Simulation summary

monoclinic CuO₅OsPb [C2/c]
functional: r2SCAN+U
energy above hull (E_hull): 49 meV per atom
D(E_F): 0.06 per eV per atom
γ_bare: 1.12 mJ/(mol K²)
mass per unit volume: 8.27 g/cm3
formation enthalpy with spin-orbit coupling: -1.089 eV per atom